{"compound": "monoclinic HfO2", "space_group": "P21/c", "system": "Ba on Hf's site next to Nb on Hf's site", "method": "hybrid DFT (HSE06)", "total magnetization for charge state q = -1 [μB]": 0, "total magnetization for charge state q = -2 [μB]": 1, "total magnetization for charge state q = -3 [μB]": 2}
{"compound": "cubic GaAs", "system": "Si_Ga center", "method": "hybrid DFT (HSE06)", "total magnetization for charge state q = +1 [μB]": 0}